Computed values

hexagonal Rb$_3$Se$_2$S (No. 189); r2SCAN+rVV10; average on-site harmonic force constant for rubidium 33 N/m; average on-site harmonic force constant for selenium 79 N/m; average on-site harmonic force constant for sulfur 96 N/m
tetragonal Ag$_2$MgO$_4$ (No. 141); DFT-HSE06; HSE06 lattice thermal conductivity in the a direction at 300 K from the phonon BTE 35.74 W/mK; lattice thermal conductivity κ$_b$ at 300 K from HSE06 BTE calculations 35.74 W/mK; c-axis κ$_l$ at T = 300 K obtained by solving the BTE at the HSE06 level 4.90 W/mK; Λ at κ$_{cum}$/κ$_L$ = 0.5 (HSE06 phonon BTE, 300 K) 68.2 nm; isotropic average of κ$_l$ at 300 K in the absence of isotopic disorder (HSE06 Boltzmann transport calculation) 25.93 W/mK; HSE06-BTE ratio of four-phonon to total scattering for heat-conducting modes at T = 300 K 7.6 %
monoclinic TiV$_2$O$_5$ (No. 15); r2SCAN+U; ΔH$_f$ -2.79 eV per atom
Sr2ZnI6 (C2/m); DFT-r2SCAN; ΔH$_f$ -1.50 eV per atom
Pd12InBi3 (P4/mmm); DFT-r2SCAN; ε$_1$ at 633 nm -6.6; imaginary part of the dielectric constant at a wavelength of 633 nm 37
tetragonal SrHg$_2$F$_8$ (No. 97); DFT-r2SCAN; calculated density 5.82 g/cc; decomposition energy ΔE$_d$ (compound minus competing phases) 16 meV per atom; crystal binding energy relative to isolated atoms 2.95 eV per atom
Ba4Al3Si5 (P-6m2); DFT-r2SCAN; 5d-projected local density of states at the Fermi level per eV per barium atom 0.66; 3p-projected local density of states at the Fermi level per eV per aluminum atom 0.31; 3p-projected local density of states at the Fermi level per eV per silicon atom 0.22
triclinic Pb$_2$Mn$_2$CrO$_9$ (No. 2); r2SCAN+U; B/G 1.99; longitudinal wave velocity 4.17 km s⁻¹; shear wave velocity 2.29 km s⁻¹; Debye velocity 2.55 km s⁻¹; Debye temperature θ$_D$ 322 K; minimum phonon thermal conductivity 0.87 W/mK